Simulation summary

formula; symmetry; functional; N(EF) [per eV per atom]
Ca2RhAg; P4/mmm; DFT-r2SCAN; 0.26
LiGdSi2; Pnma; DFT-r2SCAN; 0.29
ScFe4Sb12; Im-3; DFT-r2SCAN; 0.26
RbZr2Se6; Immm; r2SCAN+rVV10; 0.074
CeZn3; Pnma; DFT-r2SCAN; 0.94
Na2PdAuIn4; Amm2; DFT-r2SCAN; 0.36
ZrCrCo; Amm2; DFT-r2SCAN; 0.81
Ni5Ir; Cm; DFT-r2SCAN; 1.36
La6Ni3Zn; P2_1/m; DFT-r2SCAN; 0.95
Ba4GaBi4; P4_2/nmc; r2SCAN+rVV10; 0.52
CaRh2Al9; I41/amd; DFT-r2SCAN; 0.37
YbMo6Se8; R-3; DFT-r2SCAN; 0.86
V3IrPt2; P4/mmm; DFT-r2SCAN; 0.67
Cu2NiTe4; Imma; DFT-r2SCAN; 0.64
LaZnSn; P-6m2; DFT-r2SCAN; 0.62
titanium diarsenide (TiAs2); Pnma; DFT-r2SCAN; 0.19